First-principles data

| Compound | Space group | Theory | Electrons per atom (filled shells, La 5d) | Band centre from the Fermi level (filled shells, La 5d) [eV] | Electrons per atom (filled shells, La 4f) | Band centre from the Fermi level (filled shells, La 4f) [eV] | Electrons per atom (filled shells, Ce 5d) | Band centre from the Fermi level (filled shells, Ce 5d) [eV] |
|---|---|---|---|---|---|---|---|---|
| intermetallic LaCeBe₂₆ | F432, No. 209 | r2SCAN | 2.2 | -2.52 | 0.1 | -2.09 | 2.3 | -2.50 |